Calculated properties

formula & symmetry & case & method & remark & result \\
\hline
tetragonal Sr$_2$AuIn$_7$ & P4mm, no. 99 & - & DFT (r2SCAN) & - & NN Au–In separation 2.68 angstrom; shortest In–In distance 2.80 angstrom; NN Sr–Au separation 3.58 angstrom; NN Sr–In separation 3.60 angstrom \\
cubic ordered Mg$_{0.25}$Hg$_{0.75}$Se & P$\bar{4}$3m, no. 215 & Al$_{\mathrm{Mg}}$, in the growth that favours it most & r2SCAN+rVV10 with HSE06 band edges & Its formation energy is below zero at every Fermi level, so either the crystal takes up this defect in bulk, or a competing phase that would limit it isn't listed & energy of formation for net charge +1 with the electron chemical potential at the VBM -0.96 eV; energy of formation for net charge 0 with the electron chemical potential at the VBM -0.20 eV \\
tetragonal ScNbGe & I4/mmm, no. 139 & - & DFT (r2SCAN) & - & V$_{zz}$ at the Sc nucleus -1.89 ×10²¹ V/m²; scandium electric field gradient (EFG) asymmetry parameter 0.00; size of the Sc NMR quadrupolar coupling C$_Q$ 10.1 MHz; highest Sc NQR frequency 2.16 MHz; V$_{zz}$ at the Nb nucleus 1.15 ×10²¹ V/m²; niobium electric field gradient (EFG) asymmetry parameter 0.20 \\
tetragonal ordered In$_{0.5}$Al$_{0.5}$Sb & P$\bar{4}$m2, no. 115 & conduction electrons & r2SCAN + spin-orbit coupling & The undoped crystal's own electrons and holes change the coefficient by 10 μV/K or more up to 10¹⁸ per cm³ at 900 K, and the second set's often at heavier doping and lower temperature too. Those values hang on the gap, and on giving electrons and holes the same relaxation time. r2SCAN usually makes a gap too narrow. HSE06 gives these bands a gap of 1.02 eV & Seebeck coefficient at 300 K and a carrier concentration of 1e+18 cm⁻³ -346 uV/K; Seebeck coefficient at 300 K and a carrier concentration of 1e+19 cm⁻³ -171 uV/K; Seebeck coefficient at 300 K and a carrier concentration of 1e+20 cm⁻³ -73 uV/K; Seebeck coefficient at 300 K and a carrier concentration of 1e+21 cm⁻³ -37 uV/K \\
triclinic Ti$_6$CBr$_{12}$ & P$\bar{1}$, no. 2 & - & r2SCAN+U+rVV10 & - & mean net atomic charge of Ti from Bader analysis 1.64 e; mean net atomic charge of C from Bader analysis -2.19 e; mean net atomic charge of Br from Bader analysis -0.64 e \\
orthorhombic Rb$_2$Pd$_3$Se$_4$ & Fddd, no. 70 & N$_{\mathrm{Se}}$ & r2SCAN+rVV10 with HSE06 band edges & - & charge-state transition level (+/0) referenced to the VBM 0.06 eV; charge-state transition level (+/0) under the CBM 1.57 eV; charge-state transition level (0/-) referenced to the VBM 0.99 eV; charge-state transition level (0/-) under the CBM 0.64 eV \\
monoclinic La$_2$O(CN$_2$)$_2$ & C2/c, no. 15 & - & DFT (r2SCAN) & - & B/G 2.54; longitudinal wave velocity 5.52 km/s; speed of sound (transverse waves) 2.80 km/s; mean acoustic wave velocity 3.14 km/s; Debye temperature (Θ$_D$) 389 K; minimum lattice contribution to the thermal conductivity 1.1 W/(m K) \\
monoclinic Ti$_2$Se$_3$ & P2$_1$/m, no. 11 & - & hybrid DFT (HSE06) & - & calculated direct gap E$_g$^dir 0.54 eV \\
AgIr(SO4)2 & C2/m & - & hybrid DFT (HSE06) & - & calculated direct gap E$_g$^dir 3.66 eV; calculated band gap in the presence of spin-orbit coupling 3.66 eV; mass per unit volume 5.19 g/cm^3; energy relative to the most stable decomposition products -16 meV per atom \\
HP2-SiS2 & P21/c & Ti on Si's site, site 4e at 0.37 0.13 0.0 & r2SCAN with HSE06 band edges & - & zero-phonon line for hole capture in charge state -1 2.98 eV; relaxation energy for hole capture in charge state -1 0.38 eV; mean phonon energy E$_{ph}$ for capture of a hole by the -1 charge state 48 meV; lower limit on the Huang–Rhys factor for hole capture by a center of charge -1 8.0; classical activation energy for non-radiative capture of a hole by the defect with charge -1 4.38 eV; peak emission energy E$_{em}$ for hole capture at charge -1 (if radiative) 2.60 eV \\
monoclinic Ag$_2$HgSiTe$_3$Se & Cm, no. 8 & v$_{\mathrm{Se}}$, in the growth that favours it most & r2SCAN+rVV10 with HSE06 band edges & further charges may be stable & energy of formation for net charge 0 with the electron chemical potential at the VBM 0.82 eV \\
cubic Pd$_6$Ag$_2$B & Fm$\bar{3}$m, no. 225 & - & DFT (r2SCAN) & - & cell volume per atom 14.7 Å3/atom \\
Ti2Co3Ga & P-3m1 & - & DFT (r2SCAN) & - & cell volume per atom 12.6 Å3/atom \\
triclinic YMgFe$_2$O$_6$ & P1, no. 1 & - & r2SCAN+U & - & E_above_hull 83 meV per atom; mass per unit volume 5.05 g/cm^3 \\
rhombohedral Mg$_3$TaO$_2$N$_2$ & R$\bar{3}$m, no. 166 & - & DFT (r2SCAN) & - & reflectance difference between polarizations at 555 nm 15 points \\
monoclinic Cu$_2$O(O$_2$) & P2/c, no. 13 & - & r2SCAN+U & - & bulk elastic modulus 125 GPa \\